GGA-PBE run on TlGeI₃ (P2₁/m) finished: volume of the unit cell (10 atoms) = 422.1 Å³
r2SCAN+rVV10 run on C₁₄H₁₂MnN₆O₆ (P2₁/c) finished: volume of the unit cell = 711.4 Å³, number of atoms in the cell = 78, volume per atom = 9.120 Å³
r²SCAN run on Mn₅Ge₃N₈ (P1) finished: volume of the unit cell = 187.4 Å³, number of formula units Z = 1
SevenNet-0 (machine-learned potential) run on lithium hexafluorostannate (Li₂SnF₆) (P-31m) finished: volume of the unit cell (9 atoms) = 102.2 Å³